Calculated properties

optB88-vdW run on BaLaNiO4 (I4mm) finished: computed bandgap = 0.00 eV